Cu5Ag4Co in P3m1 by EAM (force field) => unit cell volume 142.8 Å³, number of formula units Z 1
IrPt7Ni2 in Cm by SevenNet-l3i5 (machine-learned potential) => unit cell volume (Z = 2) 294.8 Å³
Sn2Ba6NBr in P21/c by r2SCAN => unit cell volume (Z = 2) 789.0 Å³, volume per atom 39.45 Å³
CuSr2Ba in P4mm by PBEsol => unit cell volume 155.4 Å³, number of formula units Z 1